Calculated properties

crystal	space group	case	functional	result
RhZr3S6	R-3	-	DFT (r2SCAN)	n(Rh 4d) per atom summed over filled states 8.0; occupied Rh 4d band centre relative to EF -2.78 eV; n(Zr 4d) per atom summed over filled states 2.8; n(S 3p) per atom summed over filled states 4.5; occupied S 3p band centre relative to EF -4.16 eV
LaCo2B2	I4/mmm	-	DFT (r2SCAN)	formation energy from the elements -0.4 eV per atom
tetragonal Al4AsO3	I4/mmm	-	DFT (PBEsol)	lowest optical-branch frequency at the BZ center (negative for an imaginary mode) -347.2 cm-1
hexagonal Mn2AsSb(11-20) surface	P-6m2	7.5 Å film	HISS	density of states within about 0.2 eV of the Fermi energy 0.246 states/eV per atom; near-EF spin polarization 99.14 %; maximum site-projected spin moment 4.340 μB
monoclinic Ni2Mn3O8	C2/m	-	DFT (r2SCAN)	Curie-Weiss temperature θCW -231 K; total magnon bandwidth W_mag 124 meV
rhombohedral Ba2SrRe2O9	R-3m	-	hybrid DFT (HSE06)	largest absolute integrated magnetization in any Re atomic sphere 0.39 μB
cubic Cs2PdAt6	Fm-3m	-	r2SCAN+rVV10	Drude plasma energy ħΩ_p 1.36 eV; rms electron group velocity at EF 2.71 ×10⁵ m/s; resistivity–mean free path product (ρλ) 85.4 ×10⁻¹⁶ Ω m²
Y2Si2O7	P21/m	Br substituting for O (site 3 of 5), 1 in 28	hybrid DFT (HSE06)	per-atom volume change ΔV/V0 4.843 %